Hf<sub>2</sub>VMn<sub>3</sub> (space group R-3m) | DFT-r2SCAN | N(E<sub>F</sub>) with SOC: 0.60 per eV per atom | E<sub>coh</sub> with spin-orbit coupling: 4.59 eV/atom